r²SCAN+U run on tetragonal Cs3MnO4 (cesium manganese oxide) (space group I-42m) finished: mass density = 4.50 g/cm^3, energy above the convex hull of competing phases = 67 meV per atom
hybrid DFT (HSE06) run on monoclinic K3Ca2Y3Se8 (potassium calcium yttrium selenide) (space group Pm) finished: theoretical VBM–CBM gap = 2.12 eV